Q: What does revPBE give for Fe1 Ge1 S1 Se1 [No. 26] (remark: not the ground state)?
A: The total magnetic moment is 3.62 μB/formula unit.

Task: estimate the r2SCAN+rVV10 result for Cr2 O4 Sr1 [No. 11].
Answer: total spin moment 0.00 μB per formula unit

Task: estimate the HLE16 result for Cr1 F6 In1 [No. 148].
Answer: total spin moment 3.00 μB per formula unit

Task: estimate the r²SCAN result for Ni7 Sn1 [No. 187].
Answer: magnetic moment 3.70 μB/formula unit

Q: What does r2SCAN+U give for Mg1 O4 V2 [No. 88]?
A: The net magnetic moment is 0.00 μB/formula unit.

Q: What does r²SCAN give for Ir1 Mn4 Pd3 [No. 107]?
A: The total magnetic moment is 0.00 μB per formula unit.

Task: estimate the r2SCAN+U result for Co4OBr6 [F-43m].
Answer: magnetic moment per formula unit 0.00 μB

Task: estimate the r²SCAN result for Ga1 Li1 N4 Si2 [No. 82].
Answer: total spin moment 0.00 μB/formula unit

Q: What does optB88-vdW give for Mn1 Sn1 Te4 Tl2 [No. 121] (remark: not the ground state)?
A: The total spin moment is 5.00 μB/formula unit.

Task: estimate the HSE result for Mn2 Ni3 Pt3 [No. 8] (remark: not the ground state).
Answer: total magnetic moment 11.54 μB/formula unit

Q: What does r²SCAN give for Pd9 Sc2 V1 [No. 123]?
A: The magnetic moment per formula unit is 0.00 μB.

Q: What does r²SCAN give for Fe1 Mo3 N1 Pt1 [No. 198]?
A: The net moment per formula unit is 2.7 μB.

Task: estimate the r²SCAN result for F5 K2 O1 V1 [No. 15].
Answer: total spin moment 0.01 μB/formula unit

Task: estimate the HSE result for As1 H2 K1 O2 [No. 44].
Answer: net moment per formula unit 0.00 μB

Task: estimate the r²SCAN result for Ca3LaSbTe3 [P4/mmm].
Answer: magnetic moment per formula unit 0.00 μB

Q: What does GGA-PBE give for Ni4 Si1 Tb1 [No. 65] (remark: other calculations of this phase find no net moment)?
A: The magnetic moment is 6.11 μB per formula unit.